When InAl3N2As2 (P3m1) (at 10 GPa) is calculated with HISS, the DOS within ~0.2 eV of EF is 0.020 states/eV per atom.
We ran DFT (r2SCAN) on Co2MoRh (Amm2) and found that its worst-axis resistivity scaling figure of merit ρ0 × λ is 27.3 ×10⁻¹⁶ Ω m².
When Cl6RbTl2V (R-3) is calculated with r²SCAN+U+rVV10, the electron mass m* in the basal (ab) plane is 12 m_0 and the electron mass parallel to the c-axis is 4.2 m_0.
When Y2Pd4ZnGa3 (P-4m2) is calculated with DFT (r2SCAN), the 450 nm reflectance is 39 %, the 550 nm reflectance is 61 %, the 633 nm reflectance is 69 % and the 650 nm reflectance is 70 %.